{"formula": "VLaI5O16", "sg": "P21/c", "xc": "RPBE", "E_f [eV atom⁻¹]": -0.78}
{"formula": "Li2SnN2", "sg": "P-3m1", "xc": "DFT (r2SCAN)", "E_f [eV atom⁻¹]": -0.38}
{"formula": "Fr2KYBr6", "sg": "Fm-3m", "xc": "r²SCAN+rVV10", "E_f [eV atom⁻¹]": -2.10}
{"formula": "Ba8Sb3AsBr4", "sg": "R-3m", "xc": "r²SCAN+rVV10", "E_f [eV atom⁻¹]": -1.81}
{"formula": "Y5AgAl4", "sg": "P4/mmm", "xc": "DFT (r2SCAN)", "E_f [eV atom⁻¹]": -0.41}
{"formula": "W10AlNb", "sg": "P-1", "xc": "hybrid DFT (HSE06)", "E_f [eV atom⁻¹]": 0.00}
{"formula": "ZnNa2Ge2Se6", "sg": "I4/mcm", "xc": "vdW-DF2", "E_f [eV atom⁻¹]": -0.62}
{"formula": "Na2CaHgF6", "sg": "R3", "xc": "DFT (r2SCAN)", "E_f [eV atom⁻¹]": -2.90}
{"formula": "GaTaIr2", "sg": "P4/mmm", "xc": "DFT (r2SCAN)", "E_f [eV atom⁻¹]": -0.64}
{"formula": "C7H8N4Te", "sg": "P21", "xc": "HSE06+D3(BJ)", "remark": "doubtful: it includes the strain energy of another functional's geometry", "E_f [eV atom⁻¹]": 0.02}
{"formula": "AlBeMgAgTe4", "sg": "I-4", "xc": "r²SCAN+rVV10", "E_f [eV atom⁻¹]": -0.56}
{"formula": "V9Sc7O24", "sg": "P1", "xc": "r²SCAN+U", "E_f [eV atom⁻¹]": -3.13}
{"formula": "CoBa2F6", "sg": "C2/m", "xc": "r²SCAN+U", "E_f [eV atom⁻¹]": -3.53}
{"formula": "Ho(CO3)(OH)", "sg": "P212121", "xc": "DFT (r2SCAN)", "E_f [eV atom⁻¹]": -2.36}
{"formula": "ZnNi6Mn", "sg": "P4/mmm", "xc": "DFT (r2SCAN)", "E_f [eV atom⁻¹]": -0.15}
{"formula": "ordered Hf0.5Zr1.5Pd3Ag", "sg": "I4mm", "xc": "SevenNet-0 (machine-learned potential)", "E_f [eV atom⁻¹]": -0.60}
{"formula": "C22H14Cl2F4N6O2Zn", "sg": "C2", "xc": "r²SCAN+rVV10", "E_f [eV atom⁻¹]": -0.31}
{"formula": "HfCu2Te2S", "sg": "C2/m", "xc": "DFT (r2SCAN)", "E_f [eV atom⁻¹]": -0.70}
{"formula": "ordered Al0.5Ga1.5NAs", "sg": "R3m", "xc": "DFT (r2SCAN)", "E_f [eV atom⁻¹]": -0.27}
{"formula": "triclinic double perovskite strontium magnesium molybdate", "xc": "hybrid DFT (HSE06)", "E_f [eV atom⁻¹]": -2.72}
{"formula": "CeHCl2", "sg": "P63/mmc", "xc": "r²SCAN+rVV10", "E_f [eV atom⁻¹]": -2.08}
{"formula": "Mg2Zn3Se4Te", "sg": "Imm2", "xc": "SevenNet-0 (machine-learned potential)", "E_f [eV atom⁻¹]": -0.86}
{"formula": "InSr3As3", "sg": "Cmce", "xc": "r²SCAN+rVV10", "E_f [eV atom⁻¹]": -1.17}
{"formula": "SnHgPb2S4", "sg": "Pmm2", "xc": "SCAN+rVV10", "remark": "doubtful: it includes the strain energy of another functional's geometry", "E_f [eV atom⁻¹]": -0.41}